Calculated properties

r2SCAN run on ZrAl3-type Pd3Tl finished: imaginary part of the interband dielectric function at 3 eV = 10, imaginary part of the interband dielectric function at 5 eV = 6.1